First-principles data

Compound, Space group, Theory, Remark, Result
amorphous Si67Ta26Sc7 oxide, -, a learned potential, -, ρ_mass 3.521 g/cm3; atomic number density 64.045 atoms/nm³; ⟨CN_cation⟩ 4.381
Si-P-O glass (cation ratio Si:P = 86:14), -, r2SCAN+rVV10, a learned potential made the glass, mass density ρm 2.208 g/cm3; Young's modulus 60.255 GPa; ⟨CN_cation⟩ 4.031; mean bond distance 1.611 Å; formation energy -2.846 eV atom⁻¹
orthorhombic Ag₃ScGeO₅, No. 36, r2SCAN, -, mass per unit volume 6.61 g/cm3; formation energy ΔEcp relative to the most competing phases 36 meV per atom; atomisation energy per atom 4.63 eV atom⁻¹
orthorhombic Mo₁₆FeNi₃₁, No. 42, r2SCAN, -, mass per unit volume 9.79 g/cm3; formation energy ΔEcp relative to the most competing phases 24 meV per atom; atomisation energy per atom 5.01 eV atom⁻¹; N(EF) 0.68 per eV per atom